DFT results

At the GGA-PBEsol level, Mg2 Mo4 Ni1 Rh5 [I4/mmm] shows a cell volume V (24 atoms) of 341.2 Å³.

At the SevenNet-0 (machine-learned potential) level, Mg2 O7 Zn5 [Cm] shows a unit cell volume of 346.7 Å³ and a number of atoms in the cell of 28.

According to HSE06 hybrid DFT, Si4Ge3Sn [Cm] has a unit cell volume (16 atoms) of 376.0 Å³.

According to vdW-DF2, 1T-HfS2 [P-3m1] has a cell volume of 73.18 Å³ and a number of atoms in the cell of 3.

At the AM05 level, C1 N2 Nb2 W1 [Amm2] shows a unit cell volume of 127.3 Å³, a number of formula units Z of 2 and a volume per atom of 10.61 Å³.

According to MS-PBEl, Bi2 Cd1 Sn1 [Fm-3m] has a cell volume of 450.1 Å³ and a number of atoms in the cell of 16.

At the PBE+D3 level, Al1 Ga2 In1 P4 [P-4m2] shows a cell volume V of 175.0 Å³ and a number of formula units Z of 1.

According to r2SCAN+rVV10, F5 K3 Pd1 [C2/m] has a cell volume of 640.4 Å³, a number of formula units Z of 4 and a volume per atom of 17.79 Å³.

At the GGA-PBEsol level, Y2C3 [I-43d] shows a volume of the unit cell of 540.7 Å³ and a number of atoms in the cell of 40.

At the Stillinger-Weber (force field) level, Se3 Te1 Zn4 [Cm] shows a volume of the conventional unit cell of 389.2 Å³, a number of formula units Z of 2 and a volume per atom of 24.32 Å³.

According to HISS, Ba1 Ru2 Sb2 [I4/mmm] has a cell volume (Z = 2) of 236.7 Å³.

According to r2SCAN+U+rVV10, Br6 Ti1 W1 [P42/m] has a unit-cell volume of 486.6 Å³ and a number of atoms in the cell of 16.

According to r2SCAN meta-GGA, SrAgSn6 [P4/mmm] has a unit cell volume of 238.6 Å³ and a number of formula units Z of 1.

At the r2SCAN meta-GGA level, Co1 Sc2 Sn6 [Cmmm] shows a unit cell volume (18 atoms) of 401.2 Å³ and a volume per atom of 22.29 Å³.

According to GGA-PBEsol, Co [Fm-3m] has a unit cell volume of 41.53 Å³, a number of atoms in the cell of 4 and a volume per atom of 10.38 Å³.

According to HSE06 hybrid DFT, HfVB4 [Pbam] has a cell volume V of 218.9 Å³ and a number of formula units Z of 4.

At the r2SCAN0 level, Hf1 Mg1 Nb6 O11 [P21/m] shows a unit cell volume of 484.9 Å³ and a number of formula units Z of 2.

According to r2SCAN meta-GGA, Mg1 O3 Zn2 [Cmc21] has a cell volume V (Z = 4) of 283.7 Å³.

At the r2SCAN+rVV10 level, Br8 Cs1 Ga2 Rb1 [R-3] shows a unit cell volume (hexagonal axes) of 1301 Å³ and a number of formula units Z of 3.

According to PET-OMAD-S (machine-learned potential), Bi1 O3 Sr1 [P21/c] has a cell volume V (20 atoms) of 306.4 Å³.

At the r2SCAN meta-GGA level, Ba4 O9 Ta2 [P-3m1] shows a conventional cell volume of 252.6 Å³ and a number of atoms in the cell of 15.

According to PBE+D3(BJ), Al1 Ga1 In2 O6 [R3] has a conventional cell volume (hexagonal axes) of 331.8 Å³ and a number of formula units Z of 3.

At the r2SCAN meta-GGA level, F6 Tl1 U1 [R-3] shows a unit cell volume (hexagonal axes, 24 atoms) of 405.8 Å³ and a volume per atom of 16.91 Å³.

According to r2SCAN meta-GGA, Cu2CdSiS4 [Pmn21] has a unit cell volume of 305.9 Å³ and a number of atoms in the cell of 16.